Calculated properties

r2SCAN+rVV10 run on C25H25BrO5 (P1) finished: C24 = 2.0 GPa, C25 = 0.4 GPa, C26 = -0.5 GPa, C34 = 1.6 GPa, C35 = -0.9 GPa, C36 = -0.7 GPa
DFT (r2SCAN) run on YSc3(BO3)4 (P-1) finished: C44 = 87.7 GPa, C55 = 117 GPa, C66 = 55.5 GPa, C14 = -8.2 GPa, C15 = -2.8 GPa, C16 = 6.2 GPa
DFT (r2SCAN) run on YMgRhAg (F-43m) finished: C11 = 116 GPa, C12 = 79.5 GPa, C44 = 24.4 GPa
DFT (r2SCAN) run on Zr4O (Cmce) finished: C44 = 63.1 GPa, C55 = 70.4 GPa, C66 = 32.5 GPa
r2SCAN+U run on FeIn2SnO6 (P1) finished: C11 = 284 GPa, C12 = 158 GPa, C13 = 121 GPa, C22 = 276 GPa, C23 = 114 GPa, C33 = 214 GPa
r2SCAN+rVV10 run on C24H22Cu2I2N4 (P-1) finished: C11 = 21.2 GPa, C12 = 7.8 GPa, C13 = 7.5 GPa, C22 = 25.1 GPa, C23 = 10.5 GPa, C33 = 40.6 GPa
DFT (r2SCAN) run on HfTi2NiCu2Al3 (Amm2) finished: C11 = 202 GPa, C12 = 113 GPa, C13 = 112 GPa, C22 = 237 GPa, C23 = 88.8 GPa, C33 = 229 GPa
r2SCAN+rVV10 run on C14H20CoN18S2 (P-1) finished: C11 = 20.3 GPa, C12 = 8.2 GPa, C13 = 13.0 GPa, C22 = 20.9 GPa, C23 = 12.9 GPa, C33 = 35.6 GPa
DFT (r2SCAN) run on La2PdAu (P2_1/m) finished: C46 = 0.8 GPa
r2SCAN+rVV10 run on CrMoSe4 (P-6m2) finished: C11 = 150 GPa, C12 = 38.1 GPa, C13 = 14.4 GPa, C33 = 42.9 GPa, C44 = 12.2 GPa
DFT (r2SCAN) run on BaCo8P4 (I4/m) finished: C16 = 25.4 GPa
DFT (r2SCAN) run on BaCaSn6 (P-6m2) finished: C11 = 51.7 GPa, C12 = 29.3 GPa, C13 = 22.1 GPa, C33 = 66.5 GPa, C44 = 10.8 GPa
DFT (r2SCAN) run on LiSCN (Pnma) finished: C11 = 31.2 GPa, C12 = 15.9 GPa, C13 = 16.7 GPa, C22 = 43.0 GPa, C23 = 9.5 GPa, C33 = 47.4 GPa
DFT (r2SCAN) run on Ca3HfPt4 (P4/mmm) finished: C11 = 123 GPa, C12 = 89.6 GPa, C13 = 66.2 GPa, C33 = 136 GPa, C44 = 39.2 GPa, C66 = 44.5 GPa
r2SCAN+rVV10 run on C22H24Er2O16 (P-1) finished: C44 = 9.9 GPa, C55 = 5.4 GPa, C66 = 5.6 GPa, C14 = 2.0 GPa, C15 = 0.5 GPa, C16 = 1.2 GPa
DFT (r2SCAN) run on FeIr2Ge4 (C2/m) finished: C44 = 65.8 GPa, C55 = 66.2 GPa, C66 = 52.7 GPa, C15 = -19.5 GPa, C25 = -11.6 GPa, C35 = 17.3 GPa
DFT (r2SCAN) run on NbVSi (Pnma) finished: C44 = 147 GPa, C55 = 115 GPa, C66 = 173 GPa
DFT (r2SCAN) run on ScWRh6 (P4/mmm) finished: C11 = 455 GPa, C12 = 102 GPa, C13 = 184 GPa, C33 = 411 GPa, C44 = 188 GPa, C66 = 103 GPa
DFT (r2SCAN) run on Ba5Au5Zn2 (C2/m) finished: C46 = 5.0 GPa
r2SCAN+rVV10 run on C7H14O6 (C2) finished: C11 = 52.4 GPa, C12 = 14.5 GPa, C13 = 9.5 GPa, C22 = 37.9 GPa, C23 = 11.6 GPa, C33 = 18.2 GPa
r2SCAN+rVV10 run on C3H4CdIN3S (P2_1/c) finished: C11 = 29.1 GPa, C12 = 9.2 GPa, C13 = 7.5 GPa, C22 = 14.7 GPa, C23 = 8.8 GPa, C33 = 18.2 GPa
DFT (r2SCAN) run on BaCr2O7 (C2/c) finished: C46 = 1.1 GPa
r2SCAN+rVV10 and r2SCAN run on BaTaNbS6 (P3) finished: C11 = 85.2 GPa, C12 = 37.9 GPa, C13 = 12.8 GPa, C33 = 37.1 GPa, C44 = 6.8 GPa, C14 = 0.4 GPa
DFT (r2SCAN) run on Sc4IrZn2Al (R-3m) finished: C11 = 176 GPa, C12 = 73.6 GPa, C13 = 44.2 GPa, C33 = 221 GPa, C44 = 47.2 GPa, C14 = -21.9 GPa
r2SCAN+rVV10 and r2SCAN run on Ag2HgGeTe2S2 (C2) finished: C44 = 18.7 GPa, C55 = 12.1 GPa, C66 = 19.2 GPa, C15 = -5.0 GPa, C25 = 0.7 GPa, C35 = 5.6 GPa
DFT (r2SCAN) run on TlGa(SeO4)2 (C2/m) finished: C46 = 3.1 GPa
r2SCAN+rVV10 run on C16H26Co2O4P2 (P-1) finished: C45 = -1.6 GPa, C46 = -0.2 GPa, C56 = 0.4 GPa
r2SCAN+rVV10 run on C18H8CuF4N2O4 (P-1) finished: C44 = 5.8 GPa, C55 = 6.4 GPa, C66 = 13.1 GPa, C14 = -0.8 GPa, C15 = -3.2 GPa, C16 = 10.8 GPa
r2SCAN+U run on SrCuNi2F8 (Cmmm) finished: C44 = 9.6 GPa, C55 = 41.6 GPa, C66 = 8.6 GPa
r2SCAN+rVV10 run on YAuBi2 (P4/nmm) finished: C11 = 100 GPa, C12 = 53.4 GPa, C13 = 63.1 GPa, C33 = 94.0 GPa, C44 = 23.0 GPa, C66 = 27.5 GPa
DFT (r2SCAN) run on HfTi3 (Cmcm) finished: C44 = 51.8 GPa, C55 = 51.2 GPa, C66 = 50.5 GPa
DFT (r2SCAN) run on CaZn10Al2 (Fmmm) finished: C11 = 132 GPa, C12 = 43.7 GPa, C13 = 50.6 GPa, C22 = 145 GPa, C23 = 59.7 GPa, C33 = 145 GPa